Calculated properties

1. tetragonal InAl4AgSe8 (P-42m): r2SCAN cell volume V (Z = 1) 359.4 Å³
2. trigonal Pb2Ir4Cu3 (P-3m1): BLYP (remark: doubtful: it relaxed to a cell whose proportions differ from the given one's by over 8%) cell volume V (Z = 1) 158.4 Å³
3. ZrPt2Si2 (P4/nmm): PBEsol cell volume V 159.2 Å³, number of formula units Z 2
4. orthorhombic AlCrB (Cmcm): r2SCAN cell volume V 121.3 Å³, number of formula units Z 4, volume per atom 10.11 Å³
5. orthorhombic Cu2SrO3 (Pmmn): MACE-MPA-0 (machine-learned potential) cell volume V (12 atoms) 163.8 Å³
6. hexagonal Zr2Ge (P-62m): r2SCAN cell volume V 183.2 Å³, number of formula units Z 3
7. hexagonal MnTe (P63/mmc): PBEsol cell volume V 85.96 Å³, number of atoms in the cell 4
8. monoclinic Mg3CaH4N4 (P2): PET-OMat-S (machine-learned potential) cell volume V (Z = 1) 129.4 Å³, volume per atom 10.78 Å³
9. tetragonal Ta4VO25As5 (P4/n): r²SCAN+D4 cell volume V (70 atoms) 840.0 Å³, volume per atom 12.00 Å³
10. tetragonal Ga2Pt9Rh (P4/mmm): r2SCAN cell volume V 179.5 Å³, number of formula units Z 1, volume per atom 14.96 Å³
11. KBa3Bi4O12 (Pmm2): r2SCAN cell volume V 322.8 Å³, number of atoms in the cell 20
12. CoCr(PO4)2 (P21/m): r²SCAN+U cell volume V (24 atoms) 262.1 Å³
13. cubic CoRb3H6 (Fm-3m): MACE-MPA-0 (machine-learned potential) cell volume V 601.1 Å³, number of formula units Z 4, volume per atom 15.03 Å³
14. ZrSe2 (P-3m1): PBE+rVV10L cell volume V 76.81 Å³, number of formula units Z 1
15. orthorhombic BaN2 (Immm): r2SCAN cell volume V (Z = 2) 120.9 Å³, volume per atom 20.15 Å³
16. hexagonal TaYN2 (P63/mmc): MACE-MPA-0 (machine-learned potential) cell volume V 95.96 Å³, number of atoms in the cell 8, volume per atom 11.99 Å³
17. trigonal Al3Y9SO2 (P-3m1): SevenNet-0 (machine-learned potential) cell volume V (15 atoms) 351.4 Å³, volume per atom 23.43 Å³
18. triclinic OsNi19O20 (P-1): r²SCAN+U cell volume V 741.6 Å³, number of formula units Z 2
19. rhombohedral Au7LaEu (R-3m): PBE+U cell volume V (hexagonal axes) 1197 Å³, number of formula units Z 6, volume per atom 22.17 Å³
20. monoclinic PbCaBr4 (P21/c): rev-vdW-DF2 cell volume V (12 atoms) 413.0 Å³
21. body-centered cubic Au: PBEsol cell volume V 34.61 Å³, number of atoms in the cell 2
22. AgAlFBr3 (P1): PBEsol cell volume V 177.1 Å³, number of formula units Z 1
23. tetragonal Cs4H3F (I4/mmm): HSE06 cell volume V (Z = 2) 499.8 Å³, volume per atom 31.23 Å³
24. tetragonal Zn2Cd3S3Te2 (I-4m2): PET-OMAD-S (machine-learned potential) cell volume V 517.9 Å³, number of atoms in the cell 20
25. orthorhombic HgCd3SSe3 (Amm2): SG4 cell volume V 440.7 Å³, number of formula units Z 2, volume per atom 27.54 Å³
26. rhombohedral Sn2CdZnO6 (R3): MACE-MPA-0 (machine-learned potential) cell volume V (hexagonal axes) 379.7 Å³, number of formula units Z 3
27. tetragonal Ru2TiTa (P4/mmm): PBEsol cell volume V 59.29 Å³, number of atoms in the cell 4
28. orthorhombic TiSc2O (Cmmm): HISS cell volume V (Z = 2) 127.2 Å³
29. hexagonal Cu2Pd3Sr (P6/mmm): r2SCAN cell volume V 105.0 Å³, number of atoms in the cell 6
30. monoclinic VMo2Te6 (C2/m): r²SCAN+rVV10 cell volume V (Z = 2) 474.0 Å³
31. tetragonal Al5ZnRh4 (P4/mmm): r2SCAN cell volume V 134.9 Å³, number of atoms in the cell 10
32. tetragonal NbNaCs2Se4 (I-42m): LDA+SOC cell volume V 508.8 Å³, number of atoms in the cell 16, volume per atom 31.80 Å³